| crystal | symmetry | system | functional | remark | result | experiment |
|---|---|---|---|---|---|---|
| V6O5F19 | P1 | - | r2SCAN+U+rVV10 | - | mean atomic volume 12.3 Å3/atom | - |
| CaCl2·H2O | Pnma | - | r2SCAN+rVV10 | - | magnitude of C_Q(O) 8.14 MHz; O NQR frequency ν_NQR (highest line) 2.22 MHz | - |
| Al5As3S3 | Pmm2 | As on Al's site, site 1a at 0 0 0 | r2SCAN with HSE06 band edges | further charges may be stable | emission bandwidth at 300 K for electron capture by a center of charge +1 0.28 eV | - |
| tetragonal AgCsCl2 | - | neutral Cu interstitial (Cu_i), 32-atom cell | PBEsol | doubtful | total spin moment m_s of the cell 0.474 μB; maximum local spin moment 0.023 μB | - |
| Cr2P5O16 | P2/c | (100) surface, ending in half a plane of O over half a plane of O and O | r²SCAN | - | γ_surf 0.88 J m-2 | - |
| SnZn2Ba2Ge | P-6m2 | - | r²SCAN | - | incompressibility 42 GPa | - |
| RbCdIn2Br5 | I4/mcm | - | r2SCAN+rVV10 | - | ΔH_f -1.11 eV/atom | - |
| CoTaTe5 | Cmcm | - | r2SCAN+rVV10 | - | ΔH_f -0.25 eV/atom | - |
| CuCaBaGe2Si | Fmmm | - | r²SCAN | - | maximum ρλ over the transport axes 117 ×10⁻¹⁶ Ω m² | - |
| ordered Sn0.3Si0.7 | I-4m2 | - | PET-OMAD-S (machine-learned potential) | without LO-TO splitting | ω_max(Γ) 466 cm⁻¹ | - |
| NbV2Si | Ama2 | - | MS1 | doubtful: it includes the strain energy of another functional's geometry | ΔH_f -0.34 eV/atom | - |
| SnAl2Te | I-42d | on the lattice of Al2SnSe | WC | - | calculated E_g (direct) 1.001 eV | - |
| GaRb4Br5 | I4 | - | HSE06 | - | calculated lowest direct bandgap 4.40 eV; calculated band gap in the presence of spin-orbit coupling 4.36 eV | - |
| In4CuPt | P4/mmm | - | r²SCAN | - | density of states at the Fermi energy 0.34 per eV per atom | - |
| amorphous Fe58B35W7 | - | - | r²SCAN | a learned potential made the glass | mass density ρ_m 8.31 g/cm3 | - |
| MoNpSr2O6 | P21/c | - | r2SCAN+U | - | magnitude of C_Q(Mo) 0.272 MHz; Mo NQR frequency ν_NQR (highest line) 0.074 MHz | - |
| cubic Al3Pu | - | - | r²SCAN | - | ΔH_f -0.36 eV/atom | Al3Pu (phase not stated): formation enthalpy = -180.8 kJ/mol |
| Ag35La | P4/mmm | - | r²SCAN | - | crystallographic density D_x 10.12 g/cm3; formation energy with respect to competing phases 36 meV/atom; crystal binding energy relative to isolated atoms 2.89 eV/atom; Fermi-level density of states 0.31 per eV per atom | - |
| Zn4CdTe4Se | Imm2 | free holes | HSE06 + SOC | - | thermopower at 600 K for a doping level of 1e+18 cm⁻³ 550 μV/K; thermopower at 600 K for a doping level of 1e+19 cm⁻³ 355 μV/K; thermopower at 600 K for a doping level of 1e+20 cm⁻³ 177 μV/K; thermopower at 600 K for a doping level of 1e+21 cm⁻³ 55 μV/K | - |
| SnGeSi4N8 | I-4 | neutral Si antisite on the N site (Si_N) (next to 2 Si), 28-atom cell | AM05 | - | total spin moment m_s of the cell 0.979 μB; maximum local spin moment 0.249 μB | - |
| Hf4Ca3SrO12 | Pm | free carriers (electrons) | r2SCAN + SOC | - | peak thermoelectric power factor per relaxation time at 300 K for a thermopower magnitude of 100 μV/K or more 6.7 ×10¹⁰ W/(m K² s) | - |
| NiAl(110) on TaN-ended TaN(0001) (ε-TaN structure) | - | - | r2SCAN+rVV10 | - | W_sep 2.44 J m-2; work of adhesion (limited to the metal's work of cohesion) 2.44 J m-2; contact angle 77 deg; interfacial distance 2.01 angstrom | - |
| RhSb | - | (001)-oriented film, about 10 Å thick, with As for the outermost Sb | TM | doubtful | density of electronic states g(E) within roughly 0.2 eV on either side of the Fermi level 0.485 states/eV per atom | - |
| trirutile zinc tantalate | - | Ca-on-Ta substitution (Ca_Ta), 1 in 8 | PBEsol+SOC | doubtful: the moment doesn't fit the electron count, so bands are partly filled on this k-mesh | total spin moment m_s of the cell 1.666 μB; maximum local spin moment 0.380 μB; highest atom-resolved orbital moment m_L in absolute value 0.003 μB | - |
| BaAsF7 | P-1 | free carriers (electrons) | HSE06 + SOC | - | thermopower at 600 K for a doping level of 1e+18 cm⁻³ -571 μV/K; thermopower at 600 K for a doping level of 1e+19 cm⁻³ -374 μV/K; thermopower at 600 K for a doping level of 1e+20 cm⁻³ -187 μV/K; thermopower at 600 K for a doping level of 1e+21 cm⁻³ -53 μV/K | - |
| IrSF | P3m1 | - | r2SCAN + SOC | The undoped crystal's own electrons and holes change the coefficient by 10 μV/K or more up to 10¹⁸ per cm³ at 900 K, and the second set's often at heavier doping and lower temperature too. Those values hang on the gap, and on giving electrons and holes the same relaxation time. r2SCAN usually makes a gap too narrow. HSE06 gives these bands a gap of 1.90 eV | electrical conductivity per relaxation time σ/τ of the undoped material at 600 K 0.00014 ×10¹⁸ per Ω m s; electrical conductivity per relaxation time σ/τ of the undoped material at 900 K 0.011 ×10¹⁸ per Ω m s | - |
| tetragonal Ba2SnO4(001) on an orthorhombic BaZnF4(010) substrate | - | - | r2SCAN+rVV10 with HSE06 band edges | - | valence band step from BaZnF4 to Ba2SnO4 3.00 eV; conduction band step from BaZnF4 to Ba2SnO4 0.260 eV | - |
| ordered Hg0.5Cd0.5Te | Pbam | - | HSE06+D3 | - | net spin moment 0.00 Bohr magnetons per atom | - |
| cesium tetrabromomanganate | I4/mmm | - | r²SCAN | not the ground state | incompressibility 18 GPa | - |
| Ga2Ni9Ge | P-3m1 | - | LDA | doubtful: it includes the strain energy of another functional's geometry | enthalpy of mixing ΔH_mix from the Pm-3m end members Ni3Ge and Ni3Ga 0.094 meV/atom | - |
| Au9MnTa2 | P4/mmm | - | PBEsol+DMFT | - | largest persistent d-electron local moment in the paramagnet 3.832 μB; largest equal-time local magnetic moment of any d shell 3.892 μB | - |
| In3Ag5Mg2 | C2/m | - | r²SCAN | - | Ag 4d PDOS at E_F (states/eV/Ag atom) 0.038; In 5s PDOS at E_F (states/eV/In atom) 0.087; In 5p PDOS at E_F (states/eV/In atom) 0.41 | - |